First-principles data

Task: estimate the r²SCAN+rVV10 result for SrPb5Se6 (C2/m).
Answer: per-atom electron population of the occupied Pb(6s) states 1.9, mean energy of the filled lead 6s states measured from the valence band edge -7.26 eV, per-atom electron population of the occupied Pb(6p) states 1.6, per-atom electron population of the occupied Se(4p) states 4.7 and mean energy of the filled selenium 4p states measured from the valence band edge -2.11 eV

Q: What does r²SCAN give for La3CoGaS7 (P63)?
A: The per-atom electron population of the occupied La(5d) states is 1.7, the per-atom electron population of the occupied La(4f) states is 0.2, the mean energy of the filled lanthanum 4f states measured from the valence band edge is -1.69 eV, the per-atom electron population of the occupied Co(3d) states is 7.4, the mean energy of the filled cobalt 3d states measured from the valence band edge is -2.43 eV and the per-atom electron population of the occupied Ga(4s) states is 0.9.

Task: estimate the r²SCAN+rVV10 result for C12H18N2S4 (P21/c).
Answer: per-atom electron population of the occupied C(2p) states 2.9, mean energy of the filled carbon 2p states measured from the valence band edge -5.05 eV, per-atom electron population of the occupied H(1s) states 0.7, mean energy of the filled hydrogen 1s states measured from the valence band edge -5.36 eV, per-atom electron population of the occupied N(2p) states 3.7 and mean energy of the filled nitrogen 2p states measured from the valence band edge -3.20 eV

Task: estimate the r²SCAN+rVV10 result for K2NaAsI6 (R3).
Answer: per-atom electron population of the occupied K(3p) states 6.0, mean energy of the filled potassium 3p states measured from the valence band edge -12.86 eV, per-atom electron population of the occupied As(4s) states 2.0, mean energy of the filled arsenic 4s states measured from the valence band edge -9.83 eV, per-atom electron population of the occupied As(4p) states 2.6 and per-atom electron population of the occupied I(5p) states 5.4

Task: estimate the r²SCAN result for Hf3PdZn2 (P4mm).
Answer: per-atom electron population of the occupied Hf(5d) states 3.2, occupied Hf 5d band center relative to the Fermi level -1.97 eV, per-atom electron population of the occupied Pd(4d) states 9.3, occupied Pd 4d band center relative to the Fermi level -3.84 eV, per-atom electron population of the occupied Zn(3d) states 9.9 and occupied Zn 3d band center relative to the Fermi level -7.47 eV

Q: What does r²SCAN give for KHf(CO3)(PO4) (P21)?
A: The per-atom electron population of the occupied P(3p) states is 1.0, the mean energy of the filled phosphorus 3p states measured from the valence band edge is -5.59 eV, the per-atom electron population of the occupied O(2p) states is 4.9 and the mean energy of the filled oxygen 2p states measured from the valence band edge is -2.89 eV.

Task: estimate the r²SCAN+rVV10 result for C14H18ClNO2 (P-1).
Answer: per-atom electron population of the occupied N(2p) states 3.4, mean energy of the filled nitrogen 2p states measured from the valence band edge -3.60 eV, per-atom electron population of the occupied Cl(3p) states 5.1 and mean energy of the filled chlorine 3p states measured from the valence band edge -3.51 eV

Q: What does r²SCAN give for LaTa2Ru2 (I4/mmm)?
A: The per-atom electron population of the occupied La(5d) states is 2.1, the occupied La 5d band center relative to the Fermi level is -2.12 eV, the per-atom electron population of the occupied La(4f) states is 0.2, the occupied La 4f band center relative to the Fermi level is -1.75 eV, the per-atom electron population of the occupied Ta(5d) states is 3.8 and the occupied Ta 5d band center relative to the Fermi level is -2.46 eV.

Q: What does r²SCAN+U give for rhombohedral perovskite PrNiO3?
A: The per-atom electron population of the occupied Pr(5d) states is 1.2, the occupied Pr 5d band center relative to the Fermi level is -3.32 eV, the per-atom electron population of the occupied Ni(3d) states is 8.0, the occupied Ni 3d band center relative to the Fermi level is -3.84 eV, the per-atom electron population of the occupied O(2p) states is 4.9 and the occupied O 2p band center relative to the Fermi level is -3.02 eV.

Q: What does r²SCAN give for Na3BiSiO4(CO3) (P21/m)?
A: The per-atom electron population of the occupied Bi(6s) states is 1.8, the mean energy of the filled bismuth 6s states measured from the valence band edge is -8.27 eV, the per-atom electron population of the occupied Bi(6p) states is 1.3, the mean energy of the filled bismuth 6p states measured from the valence band edge is -4.35 eV, the per-atom electron population of the occupied Si(3p) states is 0.9 and the mean energy of the filled silicon 3p states measured from the valence band edge is -4.41 eV.

Task: estimate the r²SCAN result for CuInHfS3 (P21/m).
Answer: per-atom electron population of the occupied S(3p) states 4.7 and mean energy of the filled sulfur 3p states measured from the valence band edge -3.55 eV

Task: estimate the r²SCAN+U result for CrV3O9 (C2/c).
Answer: per-atom electron population of the occupied Cr(3d) states 4.0, mean energy of the filled chromium 3d states measured from the valence band edge -2.19 eV, per-atom electron population of the occupied V(3d) states 2.9, mean energy of the filled vanadium 3d states measured from the valence band edge -4.06 eV, per-atom electron population of the occupied O(2p) states 4.8 and mean energy of the filled oxygen 2p states measured from the valence band edge -3.08 eV

Q: What does r²SCAN give for TiVSb (Pmmn)?
A: The per-atom electron population of the occupied Sb(5p) states is 3.8 and the occupied Sb 5p band center relative to the Fermi level is -4.07 eV.

Q: What does r²SCAN+rVV10 give for C8H4N2 (P21/c)?
A: The per-atom electron population of the occupied C(2p) states is 2.7, the mean energy of the filled carbon 2p states measured from the valence band edge is -4.34 eV, the per-atom electron population of the occupied H(1s) states is 0.7, the mean energy of the filled hydrogen 1s states measured from the valence band edge is -5.27 eV, the per-atom electron population of the occupied N(2p) states is 3.5 and the mean energy of the filled nitrogen 2p states measured from the valence band edge is -2.61 eV.

Q: What does r²SCAN give for La3Ni6P5 (Pmmn)?
A: The per-atom electron population of the occupied La(5d) states is 2.4, the per-atom electron population of the occupied La(4f) states is 0.2, the occupied La 4f band center relative to the Fermi level is -2.09 eV, the per-atom electron population of the occupied Ni(3d) states is 8.9, the occupied Ni 3d band center relative to the Fermi level is -2.06 eV and the per-atom electron population of the occupied P(3p) states is 3.8.

Task: estimate the r²SCAN result for Hf2TiIrAu2Al3 (Amm2).
Answer: per-atom electron population of the occupied Hf(5d) states 3.0, occupied Hf 5d band center relative to the Fermi level -2.50 eV, per-atom electron population of the occupied Ti(3d) states 2.8, occupied Ti 3d band center relative to the Fermi level -1.61 eV, per-atom electron population of the occupied Ir(5d) states 8.1 and occupied Ir 5d band center relative to the Fermi level -3.46 eV

Q: What does r²SCAN+U give for Cu2Fe2Ge4O13 (P21/m)?
A: The per-atom electron population of the occupied Cu(3d) states is 9.2, the mean energy of the filled copper 3d states measured from the valence band edge is -2.94 eV, the per-atom electron population of the occupied Fe(3d) states is 5.6, the mean energy of the filled iron 3d states measured from the valence band edge is -5.77 eV, the per-atom electron population of the occupied Ge(4s) states is 0.5 and the mean energy of the filled germanium 4s states measured from the valence band edge is -7.56 eV.

Q: What does r²SCAN+rVV10 give for ilmenite TiSnO3?
A: The per-atom electron population of the occupied O(2p) states is 4.9 and the mean energy of the filled oxygen 2p states measured from the valence band edge is -4.37 eV.

Task: estimate the r²SCAN+rVV10 result for MgCdSe2 (Pmc21).
Answer: per-atom electron population of the occupied Cd(4d) states 10, mean energy of the filled cadmium 4d states measured from the valence band edge -7.50 eV, per-atom electron population of the occupied Se(4p) states 5.3 and mean energy of the filled selenium 4p states measured from the valence band edge -1.67 eV

Task: estimate the r²SCAN result for Zr2SeS2 (C2/c).
Answer: per-atom electron population of the occupied Zr(4d) states 2.9, per-atom electron population of the occupied Se(4p) states 4.5, occupied Se 4p band center relative to the Fermi level -3.98 eV, per-atom electron population of the occupied S(3p) states 4.6 and occupied S 3p band center relative to the Fermi level -4.67 eV

Task: estimate the r²SCAN result for Rb2AgPdF6 (Fm-3m).
Answer: per-atom electron population of the occupied Rb(4p) states 6.0, occupied Rb 4p band center relative to the Fermi level -9.94 eV, per-atom electron population of the occupied Ag(4d) states 9.7, occupied Ag 4d band center relative to the Fermi level -2.42 eV, per-atom electron population of the occupied Pd(4d) states 8.1 and occupied Pd 4d band center relative to the Fermi level -3.05 eV

Q: What does r²SCAN give for ScZrGe4 (Amm2)?
A: The per-atom electron population of the occupied Ge(4p) states is 2.8 and the occupied Ge 4p band center relative to the Fermi level is -3.28 eV.

Q: What does r²SCAN give for ScRhInAl4 (P4/mmm)?
A: The per-atom electron population of the occupied In(5p) states is 2.3, the occupied In 5p band center relative to the Fermi level is -3.57 eV, the per-atom electron population of the occupied Al(3p) states is 2.1 and the occupied Al 3p band center relative to the Fermi level is -3.78 eV.

Q: What does r²SCAN give for CaPd4GaSn2 (R-3m)?
A: The per-atom electron population of the occupied Pd(4d) states is 9.4, the occupied Pd 4d band center relative to the Fermi level is -3.38 eV, the per-atom electron population of the occupied Ga(4s) states is 1.2, the occupied Ga 4s band center relative to the Fermi level is -7.32 eV, the per-atom electron population of the occupied Ga(4p) states is 2.1 and the occupied Ga 4p band center relative to the Fermi level is -4.30 eV.

Q: What does r²SCAN give for InGa7Sn2 (Cmmm)?
A: The per-atom electron population of the occupied In(5s) states is 1.3, the occupied In 5s band center relative to the Fermi level is -4.25 eV, the per-atom electron population of the occupied In(5p) states is 1.4, the occupied In 5p band center relative to the Fermi level is -4.26 eV, the per-atom electron population of the occupied Ga(4s) states is 1.2 and the occupied Ga 4s band center relative to the Fermi level is -5.88 eV.

Q: What does r²SCAN give for NbGe (Cmcm)?
A: The per-atom electron population of the occupied Nb(4d) states is 4.3, the occupied Nb 4d band center relative to the Fermi level is -1.82 eV, the per-atom electron population of the occupied Ge(4s) states is 1.3, the occupied Ge 4s band center relative to the Fermi level is -8.37 eV, the per-atom electron population of the occupied Ge(4p) states is 2.7 and the occupied Ge 4p band center relative to the Fermi level is -2.61 eV.

Q: What does r²SCAN give for UAu2In (Fm-3m)?
A: The per-atom electron population of the occupied U(6d) states is 2.8, the occupied U 6d band center relative to the Fermi level is -3.19 eV, the per-atom electron population of the occupied U(5f) states is 3.0, the occupied U 5f band center relative to the Fermi level is -0.62 eV, the per-atom electron population of the occupied Au(5d) states is 9.5 and the occupied Au 5d band center relative to the Fermi level is -4.87 eV.

Q: What does r²SCAN give for K2Pt(CN)4I2 (P21/c)?
A: The per-atom electron population of the occupied N(2p) states is 3.6, the mean energy of the filled nitrogen 2p states measured from the valence band edge is -3.00 eV, the per-atom electron population of the occupied I(5p) states is 5.2 and the mean energy of the filled iodine 5p states measured from the valence band edge is -1.02 eV.

Q: What does r²SCAN give for Ni7Ge (P-6m2)?
A: The per-atom electron population of the occupied Ni(3d) states is 8.8, the occupied Ni 3d band center relative to the Fermi level is -2.19 eV, the per-atom electron population of the occupied Ge(4s) states is 1.5, the occupied Ge 4s band center relative to the Fermi level is -10.11 eV, the per-atom electron population of the occupied Ge(4p) states is 3.2 and the occupied Ge 4p band center relative to the Fermi level is -5.07 eV.

Q: What does r²SCAN give for Ca2Ir3Si5 (C2/c)?
A: The per-atom electron population of the occupied Ir(5d) states is 8.2, the occupied Ir 5d band center relative to the Fermi level is -3.62 eV, the per-atom electron population of the occupied Si(3p) states is 2.9 and the occupied Si 3p band center relative to the Fermi level is -4.14 eV.

Q: What does r²SCAN+U give for NiPtCrO6 (P-31c)?
A: The per-atom electron population of the occupied O(2p) states is 4.8 and the occupied O 2p band center relative to the Fermi level is -3.73 eV.

Task: estimate the r²SCAN+U result for CaNi2PaO6 (P21).
Answer: per-atom electron population of the occupied Ni(3d) states 8.1, mean energy of the filled nickel 3d states measured from the valence band edge -3.29 eV, per-atom electron population of the occupied Pa(6d) states 1.6, mean energy of the filled protactinium 6d states measured from the valence band edge -3.74 eV, per-atom electron population of the occupied Pa(5f) states 1.5 and mean energy of the filled protactinium 5f states measured from the valence band edge -2.18 eV